Crystal  Symmetry  Method  Remark  Result
cubic Cs$_2$MnI$_6$  Fm$\bar{3}$m  HSEsol  -  magnetic moment 3.00 μB/formula unit
orthorhombic Co$_2$Al$_2$PbSi  Imma  PBEsol  another spin order may be lower  M$_{tot}$ per f.u. 0.94 μ_B